| Crystal | Space group | System | Theory | n(589 nm) with excitonic effects | experiment |
|---|---|---|---|---|---|
| Ca₂HfO₆Sn | C2/m | - | HSE06+BSE | 2.071 | - |
| B3 AlP | - | -3% biaxial strain in the (111) plane | HSE06+BSE | 3.129 | unstrained AlP (F-43m): refractive index 3.03 (near band-gap wavelength) |